Computed values

We ran r²SCAN on Cd3 Se4 Zn1 [P-43m] and found that its thermal-expansion term (dE_g/dT)_TE at 300 K is -0.04 meV/K, its band gap shift due to zero-point lattice expansion is -9 meV and its band gap shift at 300 K due to zero-point and thermal lattice expansion is -15 meV. We ran r²SCAN on CuPt-ordered In<sub>2</sub>AsP [R3m] and found that its temperature derivative of the energy gap at 300 K is -0.31 meV/K, its energy gap shift due to zero-point motion is -52 meV, its band gap renormalization at 300 K is -116 meV, its temperature-induced bandgap shift from 0 K to 300 K is -64 meV and its average electronic dielectric constant is 11.10. When Ca3AsN [Pnma] is calculated with r²SCAN, the thermal-expansion term (dE_g/dT)_TE at 300 K is 0.08 meV/K, the band gap shift due to zero-point lattice expansion is 14 meV and the band gap shift at 300 K due to zero-point and thermal lattice expansion is 31 meV. We ran r²SCAN on Hf1 O4 Zr1 [P-4m2] and found that its (∂E<sub>g</sub>/∂T)_V at 300 K is -0.45 meV/K, its electron-phonon zero-point renormalization of the band gap (fixed lattice) is -435 meV and its electron-phonon renormalization of the band gap at 300 K (fixed lattice) is -498 meV. When NbO(PO4) [P4/n] is calculated with r²SCAN, the (∂E<sub>g</sub>/∂T)_V at 300 K is -0.68 meV/K, the electron-phonon zero-point renormalization of the band gap (fixed lattice) is -662 meV and the electron-phonon renormalization of the band gap at 300 K (fixed lattice) is -773 meV. We ran r²SCAN on β-ZnP2 [P21/c] and found that its thermal-expansion term (dE_g/dT)_TE at 300 K is 0.00 meV/K, its band gap shift due to zero-point lattice expansion is -1 meV and its band gap shift at 300 K due to zero-point and thermal lattice expansion is -1 meV. When Be1 Cu1 Ga1 Se3 [Cm] is calculated with r²SCAN, the thermal-expansion term (dE_g/dT)_TE at 300 K is -0.12 meV/K, the band gap shift due to zero-point lattice expansion is -31 meV and the band gap shift at 300 K due to zero-point and thermal lattice expansion is -48 meV. We ran r²SCAN on Ag1 Cu3 In4 Te8 [P1] and found that its temperature derivative of the energy gap at 300 K is -0.20 meV/K, its energy gap shift due to zero-point motion is -27 meV, its band gap renormalization at 300 K is -70 meV, its temperature-induced bandgap shift from 0 K to 300 K is -43 meV and its average electronic dielectric constant is 11.40. We ran r²SCAN on P2 S6 Zr1 [P4<sub>2</sub>/m] and found that its thermal-expansion term (dE_g/dT)_TE at 300 K is -0.01 meV/K, its band gap shift due to zero-point lattice expansion is -2 meV and its band gap shift at 300 K due to zero-point and thermal lattice expansion is -3 meV.